[r²SCAN] In2Ga3 (R-3m, No. 166): enthalpy of formation = 0.1 eV/atom
[HSE06+D3(BJ)] NbPdTe2 (P21/c) (remark: doubtful: it includes the strain energy of another functional's geometry): enthalpy of formation = -0.5 eV/atom
[MACE-MPA-0 (machine-learned potential)] ZrCoHg (P-62m, No. 189): enthalpy of formation = -0.1 eV/atom
[HSE06] Cd3Hg2Se2Te3 (R3m, No. 160) (remark: doubtful: it includes the strain energy of another functional's geometry): enthalpy of formation = -0.5 eV/atom
[r²SCAN+rVV10] MoP2 (Cmc21): enthalpy of formation = -0.6 eV/atom
[PET-OMat-S+D3(BJ) (machine-learned potential)] Ti3PtS4Se2Te2 (P1, No. 1): enthalpy of formation = -1.0 eV/atom
[HSE06] YLuLa6O2 (P4/mmm, No. 123), superlattice, 1/1 stacking: enthalpy of formation = -1.2 eV/atom
[LDA] BaLi2GeS4 (P-42c, No. 112) (remark: doubtful: it includes the strain energy of another functional's geometry): enthalpy of formation = -1.2 eV/atom